Calculated properties

At the r2SCAN level, the CaNiPt4 (10-10) surface (P-6m2, no. 187) (remark: on the CaPt side of (10−10), O next to Ca, H to Pt) shows a r2SCAN final-state (FS) energy of H2O split into neighbouring adsorbates of -1.74 eV.